Computed values

Calculations on silver mercury bismuth oxide (AgHg3BiO6) (R-3c) with SevenNet-l3i5+D3(BJ) (machine-learned potential) yield a conventional cell volume (hexagonal axes) of 1079 Å³ and a number of atoms in the cell of 66.